DFT results

Ba3MgCd5As6 (Pnma) was studied in HSE06+D3, where its total magnetic moment per formula unit equals 0.00 μB. hexagonal KCrO2 (P63/mmc, #194) was studied in r2SCAN+rVV10 (remark: not the ground state), where its magnetic moment per formula unit equals 3.0 μB. rhombohedral Ca2Mg17 (R-3m, #166) was studied in DFT (PBEsol), where its total spin moment equals 0.00 μB/formula unit. Within PBE+U, orthorhombic Cs2Li3CoO4 (Ibam, #72) is found to have a magnetic moment of 0.00 μB per formula unit. HfSb2O4S (P4/mmm) was studied in r2SCAN+rVV10, where its magnetic moment equals 0.00 μB per formula unit. CoPd2Cu (P-6m2) was studied in DFT (r2SCAN), where its total magnetic moment equals 2.5 μB per formula unit. monoclinic WTiV2O8 (C2/m, #12) was studied in LAK (remark: another spin order may be lower), where its total magnetic moment per formula unit equals 4.00 μB. triclinic BaSi5BO2N7 (P1, #1) was studied in DFT (r2SCAN), where its magnetic moment equals 0.00 μB per formula unit. Within r2SCAN0, monoclinic Te2O5 (P21, #4) is found to have a magnetic moment per formula unit of 0.00 μB. Within DFT (PBE), LiMgNi6C2 (Fm-3m) is found to have a magnetic moment per formula unit of 1.71 μB. rhombohedral NiWF6 (R-3, #148) was studied in WC, where its magnetic moment per formula unit equals 0.00 μB. Within r2SCAN+rVV10, cubic Rb2MgCdI6 (Fm-3m, #225) is found to have a net magnetic moment of 0.00 μB per formula unit.